Calculations on Pt$_5$Rh$_2$Ag$_2$ [No. 44] with mBEEF yield a cell volume (18 atoms) of 267.6 Å³.
Calculations on Al$_5$Cu$_3$IrRu [No. 8] with DFT (PBEsol) yield a cell volume V (20 atoms) of 280.0 Å³.
With N12, we obtain for AlIn3N4 [Amm2] a cell volume (16 atoms) of 232.4 Å³ and a volume per atom of 14.52 Å³.
With DFT (r2SCAN), we obtain for Be$_2$TiC$_2$ [No. 164] a cell volume of 40.65 Å³ and a number of formula units Z of 1.
With DFT (r2SCAN), we obtain for Lu$_2$YLaO$_6$ [No. 123] a unit cell volume of 148.5 Å³, a number of atoms in the cell of 10 and a volume per atom of 14.85 Å³.
With SevenNet-l3i5 (machine-learned potential), we obtain for SnPdCuAu [No. 156] a unit cell volume (4 atoms) of 77.70 Å³.
Calculations on Nb$_2$Cu$_2$TlRb$_3$O$_2$Te$_6$ [No. 4] with DFT (r2SCAN) yield a cell volume (Z = 2) of 1070 Å³ and a volume per atom of 33.43 Å³.
With DFT (r2SCAN), we obtain for GaInAg$_2$SeTe$_3$ [No. 1] a cell volume (8 atoms) of 246.6 Å³.
Calculations on Pt$_3$PdMg$_4$Ca$_2$ [No. 38] with PET-OMat-S (machine-learned potential) yield a cell volume of 421.3 Å³ and a number of atoms in the cell of 20.
Calculations on Sc$_5$Ge$_2$ [No. 15] with DFT (r2SCAN) yield a unit cell volume (28 atoms) of 609.6 Å³ and a volume per atom of 21.77 Å³.
Calculations on GaBAsSb [No. 160] with DFT (LDA) yield a cell volume (hexagonal axes) of 228.4 Å³ and a number of atoms in the cell of 12.
Calculations on ThIn [I4/mmm] with DFT (PBEsol) yield a unit cell volume of 436.5 Å³ and a number of formula units Z of 8.
With DFT (PBEsol), we obtain for V$_2$MgO$_6$ [No. 162] a unit cell volume of 90.72 Å³, a number of atoms in the cell of 9 and a volume per atom of 10.08 Å³.
With DFT (r2SCAN), we obtain for LaMgRu2Ge2 [P4mm] a cell volume V (6 atoms) of 119.8 Å³ and a volume per atom of 19.96 Å³.
Calculations on MgSeS [No. 8] with PET-MAD-S 1.6 (machine-learned potential) yield a volume of the unit cell of 134.9 Å³ and a number of formula units Z of 2.
With MS1, we obtain for Rb2KCu3AsP [R3m] a unit cell volume (hexagonal axes, Z = 3) of 636.1 Å³.
With MACE-MPA-0 (machine-learned potential), we obtain for AgLaOTe [No. 156] a cell volume (4 atoms) of 103.8 Å³ and a volume per atom of 25.94 Å³.
With DFT (r2SCAN), we obtain for VNbSrO$_6$ [No. 2] a unit-cell volume of 251.8 Å³ and a number of formula units Z of 2.
Calculations on Mg$_2$Sr$_2$SiGe [No. 11] with DFT (r2SCAN) yield a cell volume (12 atoms) of 312.0 Å³ and a volume per atom of 26.00 Å³.
Calculations on vacancy-ordered double perovskite SnRb$_2$Cl$_6$ with DFT (r2SCAN) yield a unit cell volume (36 atoms) of 1047 Å³.
Calculations on CdCu$_6$O$_8$ [No. 225] with DFT (r2SCAN) yield a unit-cell volume of 765.6 Å³ and a number of formula units Z of 4.
Calculations on Zn$_4$YCa [No. 71] with vdW-DF3-opt2 yield a unit cell volume (Z = 2) of 240.3 Å³ and a volume per atom of 20.02 Å³.
With DFT (PBEsol), we obtain for TlSe-type InTlSe$_2$ a unit-cell volume (Z = 4) of 431.4 Å³ and a volume per atom of 26.96 Å³.
With DFT (PBE), we obtain for NiMgH$_2$ [No. 123] a cell volume V of 35.26 Å³, a number of atoms in the cell of 4 and a volume per atom of 8.814 Å³.
With SevenNet-0 (machine-learned potential), we obtain for Nb$_2$HfCN$_2$ [No. 156] a unit cell volume of 68.65 Å³ and a number of formula units Z of 1.
With hybrid DFT (HSE06), we obtain for AlAu$_2$Ta [No. 194] a volume of the unit cell of 139.6 Å³ and a number of formula units Z of 2.
With hybrid DFT (HSE06), we obtain for HfO$_2$ [No. 60] a conventional cell volume of 147.3 Å³, a number of formula units Z of 4 and a volume per atom of 12.28 Å³.
Calculations on Ga$_3$CuBa$_2$ [No. 187] with r²SCAN+rVV10 yield a volume of the conventional unit cell (6 atoms) of 164.0 Å³.
Calculations on WBaS$_4$ [No. 141] with vdW-DF3-opt1 yield a unit cell volume (Z = 4) of 745.9 Å³.
With vdW-DF-cx, we obtain for Sn$_8$AuCo [No. 21] a cell volume V (Z = 2) of 481.5 Å³.
Calculations on OsSb4 [C2221] with TPSS yield a conventional cell volume (Z = 4) of 515.7 Å³ and a volume per atom of 25.78 Å³.
Calculations on C$_{16}$H$_{20}$B$_2$N$_2$ [No. 14] with r²SCAN+D4 yield a unit cell volume of 709.6 Å³ and a number of atoms in the cell of 80.